DFT results

When SrMgAsH [P3m1] (temperature: 600, doping: 20) is calculated with DFT-r2SCAN, the calculated band gap with spin-orbit coupling, negative for an overlap is 2.09 eV.